crystal	space group	case	method	remark	surface energy [J/m2]
Cu$_{2}$MgGeTe$_{4}$ (001)	No. 121	-	r2SCAN+rVV10	may be polar	0.9
ordered Sr$_{0.5}$Ca$_{2.5}$Zn$_{2}$ (101)	No. 123	film thickness 10.8 Å	r²SCAN	-	0.8
ordered CaTe$_{0.25}$S$_{0.75}$ (10$\bar{1}$7)	No. 160	-	r2SCAN+rVV10	may be polar	0.7
La4BBrCl4	C2/m	(100) surface, 8.6 Å film	HSE06	doubtful: it includes the strain energy of another functional's geometry	0.1